First-principles data

| crystal | symmetry | functional | remark | result |
|---|---|---|---|---|
| NiTiO3 | R3c | r²SCAN+U | - | magnetic moment 0.00 μB per formula unit |
| YZr3N4 (yttrium zirconium nitride) | Cmmm | DFT-r2SCAN | - | total magnetic moment per formula unit 0.00 μB |
| Sr3Ni2MoO9 | P63/mmc | DFT-r2SCAN | another spin order may be lower | net moment 2.00 μB/formula unit |
| Fe3Co3Pb2C2 (iron cobalt lead carbide) | Pmmm | DFT-PBEsol | another spin order may be lower | total magnetic moment per formula unit 5.77 μB |
| tetragonal CsN3 | I4/mcm | DFT-r2SCAN | - | net magnetic moment 0.00 μB per formula unit |
| LiMg2GaTe4 (lithium magnesium gallium telluride) | I-42m | DFT-r2SCAN | - | magnetic moment 0.00 μB per formula unit |
| Pt-Ni-Al compound Pt2NiAl | I4/mmm | r²SCAN+rVV10 | - | total spin moment 0.00 μB per formula unit |
| RbKGe2O3 | R-3m | DFT-r2SCAN | - | magnetic moment 0.00 μB per formula unit |
| Na2LaBiTe4 | C2 | r²SCAN+rVV10 | - | total magnetic moment 0.00 μB per formula unit |
| K2PtH4 (potassium platinum hydride) | P42/mnm | DFT-r2SCAN | - | net magnetisation per formula unit 0.00 μB |
| TiV3O9 (titanium vanadium oxide) | P21/c | r²SCAN+U | the magnetic order is undecided | net magnetic moment 1.00 μB per formula unit |
| CrF3 (chromium fluoride) | Imma | r²SCAN+U | - | magnetic moment 0.00 μB/formula unit |
| Fe-Pd-Ni compound Fe3Pd4Ni | I4/mmm | HSE12 | doubtful: the cells may be in different spin or electronic states, so their differences needn't come from the stated change; another spin order may be lower | total spin moment 12.18 μB/formula unit |
| Heusler VRu2Si | - | MS2 | not the ground state | total spin moment 1.00 μB/formula unit |
| Mg2InTaO6 (magnesium indium tantalum oxide) | R3 | r²SCAN+rVV10 | - | total magnetic moment 0.00 μB/formula unit |
| LiMnCl6 (lithium manganese chloride) | C2/m | rVV10 | another spin order may be lower | net moment per formula unit 2.00 μB |
| BaMn2P2 (barium manganese phosphide) | I4/mmm | HSEsol | in its own antiferromagnetic order | net magnetic moment 0.00 μB per formula unit |
| Ta3Ni3B2P | P-62m | DFT-r2SCAN | - | total spin moment per formula unit 0.00 μB |
| UO2 (uranium oxide) | Fm-3m | BEEF-vdW | - | net magnetisation per formula unit 2.00 μB |
| Ba2YbTaO6 (barium ytterbium tantalum oxide) | Fm-3m | HSE06+D3 | - | net moment per formula unit 1.0 μB |
| NaLi2AlF6 (sodium lithium aluminum fluoride) | R3 | DFT-r2SCAN | - | magnetic moment 0.00 μB per formula unit |
| CsTa16C8P4Se8 | P-6m2 | DFT-r2SCAN | - | magnetic moment 0.00 μB/formula unit |
| NaDyTi2O6 | Pmn21 | DFT-r2SCAN | 4f moments left out | total spin moment 0.00 μB per formula unit |
| BaCrO2 (barium chromium oxide) | Cmcm | r²SCAN+U+rVV10 | - | net magnetic moment 0.00 μB per formula unit |
| ZnBeSe2 (zinc beryllium selenide) | Pmc21 | r²SCANh | - | net magnetic moment 0.00 μB/formula unit |
| half-Heusler TiCoSn | - | r²SCAN+rVV10 | in its own antiferromagnetic order | total magnetic moment per formula unit 0.00 μB |
| CeMnC (cerium manganese carbide) | P42/mmc | DFT-r2SCAN | - | magnetic moment 0.00 μB per formula unit |
| Ba2HfTaO6 (barium hafnium tantalum oxide) | Fm-3m | DFT-r2SCAN | - | magnetic moment per formula unit 0.00 μB |
| PdWO4 (palladium tungsten oxide) | Cmmm | r²SCANh | - | total magnetic moment 0.00 μB/formula unit |
| skutterudite CeOs4P12 | - | revPBE | - | net magnetic moment 0.00 μB/formula unit |
| InGe (indium germanide) | P-4m2 | DFT-r2SCAN | - | total magnetic moment per formula unit 0.00 μB |
| Sc4V2O9 | P-3c1 | r²SCAN+U | - | magnetic moment 0.00 μB per formula unit |